Simulation summary

[rigid-ion Morse (force field)] SrFe₂ZrO₆ in R32: unit-cell volume (hexagonal axes) = 341.2 Å³, number of formula units Z = 3, volume per atom = 11.37 Å³
[HSE06] Al₂PAsO₈ in Cmmm: unit-cell volume = 202.4 Å³, number of formula units Z = 2
[PET-OMat-S (machine-learned potential)] CuSiP2 in I-42d: unit-cell volume (16 atoms) = 288.7 Å³, volume per atom = 18.04 Å³
[MACE-MPA-0 (machine-learned potential)] Sn₉Si₇ in P3m1: unit-cell volume = 454.3 Å³, number of atoms in the cell = 16
[PBEsol] Al₂In₂N₂PAs in Cm: unit-cell volume (Z = 2) = 284.8 Å³
[r2SCAN] Ag₃InSn₂ in P6/mmm: unit-cell volume = 142.5 Å³, number of atoms in the cell = 6
[HSE06] HfZrAg₈ in C2/m: unit-cell volume = 367.7 Å³, number of atoms in the cell = 20, volume per atom = 18.39 Å³
[r2SCAN+rVV10] Heusler Rh₂MnSn in Fm3̄m: unit-cell volume (16 atoms) = 241.8 Å³
[PBE] AcAsTe in Pnma: unit-cell volume (Z = 4) = 377.9 Å³
[PBEsol] Sr₂CaRuSe₆ in I4/m: unit-cell volume (Z = 2) = 503.0 Å³, volume per atom = 25.15 Å³
[revTPSS] antifluorite rubidium oxide: unit-cell volume (12 atoms) = 312.6 Å³
[rVV10] Ga₂Al₂Te₃O₃ in Cm: unit-cell volume = 425.0 Å³, number of formula units Z = 2
[MACE-MPA-0 (machine-learned potential)] Pd3AgCu2 in P-3m1: unit-cell volume = 88.81 Å³, number of formula units Z = 1, volume per atom = 14.80 Å³
[PBEsol] ZrSi2C2Sn in P3m1: unit-cell volume = 93.33 Å³, number of formula units Z = 1, volume per atom = 15.56 Å³
[r2SCAN+rVV10] Cs₂SiTe₂S in C2/m: unit-cell volume = 973.9 Å³, number of formula units Z = 4
[PBEsol] Ta₂V in I4/mmm: unit-cell volume (Z = 2) = 96.55 Å³, volume per atom = 16.09 Å³
[r2SCAN] rhombohedral boron carbide in R3̄m: unit-cell volume (hexagonal axes) = 331.6 Å³, number of atoms in the cell = 45
[r2SCAN] CaAgCuCl₄ in Pnma: unit-cell volume = 698.9 Å³, number of atoms in the cell = 28
[LDA] Sn₃S₃Se₂Te in P3m1: unit-cell volume (Z = 1) = 215.6 Å³
[PBE] Ga₇P₄As₂Sb in R3m: unit-cell volume (hexagonal axes) = 961.5 Å³, number of formula units Z = 3
[PET-MAD-S 1.6 (machine-learned potential)] spinel cadmium aluminate in Fd3̄m: unit-cell volume (56 atoms) = 588.1 Å³
[r2SCAN+rVV10] SrSn₃Te₄ in R3̄m: unit-cell volume (hexagonal axes) = 799.2 Å³, number of atoms in the cell = 24
[r2SCAN] VZn₂Al in P4/mmm: unit-cell volume = 55.56 Å³, number of atoms in the cell = 4
[CHGNet 0.3.0+D3(BJ) (machine-learned potential)] Pb₂CdI₆ in P3̄1m: unit-cell volume = 358.2 Å³, number of formula units Z = 1, volume per atom = 39.80 Å³